Simulation summary

1. orthorhombic SrPbO3 in Pnma, no. 62: r²SCAN total spin moment per formula unit 0.00 μB
2. CrGa in I-4m2, no. 119: TASK total spin moment per formula unit 0.00 μB
3. LiBF4 in I-4, no. 82: HSE total spin moment per formula unit 0.00 μB
4. Nd4ZnGa3 in Im-3m: r²SCAN (remark: 4f moments left out) total spin moment per formula unit 0.00 μB
5. CdMnTe2 in P-3m1, no. 164: LDA (remark: another spin order may be lower) total spin moment per formula unit 4.25 μB
6. KBeP in P6_3/mmc, no. 194: r²SCAN+rVV10 total spin moment per formula unit 0.00 μB
7. CoAuO2 in R-3m, no. 166: r²SCAN total spin moment per formula unit 0.00 μB
8. NiBeSi in Pnma, no. 62: r²SCAN total spin moment per formula unit 0.00 μB
9. ZrSiS in P4/nmm, no. 129: GGA-PBE total spin moment per formula unit 0.00 μB
10. W4Ir in I4/m, no. 87: r²SCAN total spin moment per formula unit 0.00 μB
11. PuRhP in P63/mmc: r²SCAN total spin moment per formula unit 0.00 μB
12. Fe3NiP in Pm-3m, no. 221: r²SCAN (remark: another spin order may be lower) total spin moment per formula unit 8.19 μB